Computed values

crystal	symmetry	theory	result
rock-salt lutetium monobismuthide	-	WC	conventional cell volume (8 atoms) 231.4 Å³
tetragonal CoNiZnAl	P4mm, tetragonal	r2SCAN	unit cell volume 46.44 Å³; number of formula units Z 1; volume per atom 11.61 Å³